When Cu2BeSiTe4 (No. 82) is calculated with DFT-r2SCAN, the unit cell volume is 400.6 Å³, the number of atoms in the cell is 16 and the volume per atom is 25.04 Å³.
When Sn5GeAs6 (No. 8) is calculated with rVV10, the unit cell volume is 685.5 Å³ and the number of atoms in the cell is 24.
When Hf3Rh2CoAl3 (No. 189) is calculated with MS-B86bl, the unit cell volume is 146.4 Å³ and the number of formula units Z is 1.
When alpha-arsenic telluride (No. 12) is calculated with DFT-PBE, the unit cell volume is 605.8 Å³, the number of formula units Z is 4 and the volume per atom is 30.29 Å³.
When HfV3Al2C2 (No. 156) is calculated with DFT-HSE06, the cell volume V is 102.3 Å³ and the number of atoms in the cell is 8.
We ran PBE+D3 on Mg2CdZn3O6 (No. 8) and found that its unit cell volume (24 atoms) is 308.2 Å³.
We ran PET-OMat-S+D3(BJ) (machine-learned potential) on HgMg5S3Se3 (No. 156) and found that its unit cell volume is 295.5 Å³ and its number of atoms in the cell is 12.
We ran DFT-r2SCAN on TaGaB (No. 11) and found that its unit cell volume (6 atoms) is 75.05 Å³ and its volume per atom is 12.51 Å³.